Simulation summary

When triclinic La₂MnN₃ [P1, no. 1] is calculated with DFT-r2SCAN, the magnetisation is 0.19 T and the spin polarisation at Fermi level is 100 %.

We ran DFT-r2SCAN on triclinic Eu₂Cu(SO₄)₂(TeO₃)₂ [P-1, no. 2] and found that its magnetisation is 0.52 T and its spin polarisation at Fermi level is 100 %.

When monoclinic Rb₃AgU₂Se₆ [C2/m, no. 12] is calculated with r²SCAN+rVV10, the magnetisation is 0.13 T and the spin polarisation at Fermi level is 100 %.

We ran r²SCAN+rVV10 on RbPtH2Cl8 [P-1] and found that its magnetisation is 0.041 T.

We ran DFT-r2SCAN on NbVCo6 [R3m] and found that its magnetisation is 0.52 T and its spin polarisation at Fermi level is -58 %.

We ran DFT-r2SCAN on Co4ZnSi3 [R3] and found that its magnetisation is 0.29 T and its spin polarisation at Fermi level is -44 %.

We ran DFT-r2SCAN on tetragonal CoPt₂Cu [P4/mmm, no. 123] and found that its magnetisation is 0.58 T and its spin polarisation at Fermi level is -49 %.

When triclinic Na₂CrTi₂Te₆ [P-1, no. 2] is calculated with r²SCAN+rVV10, the magnetisation is 0.15 T and the spin polarisation at Fermi level is 73 %.

When monoclinic Li₂CdPuCl₈ [P2/m, no. 10] is calculated with r²SCAN+rVV10, the magnetisation is 0.16 T.

We ran DFT-r2SCAN on monoclinic FeNiPd [C2/m, no. 12] and found that its magnetisation is 1.25 T and its spin polarisation at Fermi level is -56 %.

We ran DFT-r2SCAN on tetragonal Mn₂CrGa [P4/mmm, no. 123] and found that its magnetisation is 0.83 T and its spin polarisation at Fermi level is -15 %.

When Sr3CaAg [Cm] is calculated with DFT-r2SCAN, the magnetisation is 0.013 T and the spin polarisation at Fermi level is 1 %.

When monoclinic Ag₂Co₂US₆ [C2/m, no. 12] is calculated with DFT-r2SCAN, the magnetisation is 0.12 T and the spin polarisation at Fermi level is 100 %.

We ran DFT-r2SCAN on tetragonal Fe₅Co [P4/mmm, no. 123] and found that its magnetisation is 2.54 T and its spin polarisation at Fermi level is -53 %.

When trigonal BaEuAu₂As₂ [P-3m1, no. 164] is calculated with r²SCAN+rVV10, the magnetisation is 0.54 T and the spin polarisation at Fermi level is 71 %.

We ran r²SCAN+U on trigonal CdNiRhF₆ [P-31c, no. 163] and found that its magnetisation is 0.099 T.

When monoclinic K₃NpCl₆ [P2₁/c, no. 14] is calculated with r²SCAN+U, the magnetisation is 0.14 T.

We ran r²SCAN+rVV10 on monoclinic C₈H₁₂CuN₆O₆S₂ [P2₁/c, no. 14] and found that its magnetisation is 0.032 T.

When hexagonal Mo₂Co₃Ga [P6₃/mmc, no. 194] is calculated with DFT-r2SCAN, the magnetisation is 0.93 T and the spin polarisation at Fermi level is -63 %.

We ran r²SCAN+U on orthorhombic V₂O₃F [Cmcm, no. 63] and found that its magnetisation is 0.55 T.

When monoclinic TiPO₄ [C2/c, no. 15] is calculated with r²SCAN+U, the magnetisation is 0.16 T.

When trigonal K₆Zn₃F₁₄ [P3, no. 143] is calculated with DFT-r2SCAN, the magnetisation is 0.058 T.

When eta-W₄Co₂C is calculated with DFT-r2SCAN, the magnetisation is 0.24 T and the spin polarisation at Fermi level is 35 %.

When C20H24CuN18O8 [P-1] is calculated with r²SCAN+rVV10, the magnetisation is 0.017 T.

When tetragonal Fe₄Ir₂InSi [P-4m2, no. 115] is calculated with DFT-r2SCAN, the magnetisation is 1.24 T and the spin polarisation at Fermi level is -29 %.

When tetragonal Ni₉GaAl₂ [P4/mmm, no. 123] is calculated with DFT-r2SCAN, the magnetisation is 0.24 T and the spin polarisation at Fermi level is -60 %.

When orthorhombic CsGdCoO₃ [Cmcm, no. 63] is calculated with r²SCAN+U, the magnetisation is 0.42 T.

When rhombohedral MgMn₄O₈ [R-3m, no. 166] is calculated with r²SCAN+U, the magnetisation is 0.31 T.

We ran r²SCAN+rVV10 on rhombohedral Tl₂HgNpBr₆ [R3, no. 146] and found that its magnetisation is 0.088 T.

We ran DFT-r2SCAN on tetragonal Ti₂MoNi₉ [P4/mmm, no. 123] and found that its magnetisation is 0.18 T and its spin polarisation at Fermi level is 75 %.

When hexagonal Gd₂Be₂GeSi [P-6m2, no. 187] is calculated with DFT-r2SCAN, the magnetisation is 1.63 T and the spin polarisation at Fermi level is -39 %.

We ran DFT-r2SCAN on orthorhombic ScZrNi₁₀ [Pmmm, no. 47] and found that its magnetisation is 0.27 T and its spin polarisation at Fermi level is -44 %.